formula & space group & functional & result \\
\hline
Nb₂CoPd₉ intermetallic & I4/mmm & r²SCAN & magnetic moment 0.00 μB/formula unit \\
Na₈Si₇O₁₈ & R3̄m & r²SCAN & total magnetic moment 0.00 μB per formula unit \\